First-principles data

When La2BiTe in Cmme is calculated with r2SCAN+SOC, the unit cell volume (Z = 8) is 1137 Å³ and the volume per atom is 35.53 Å³.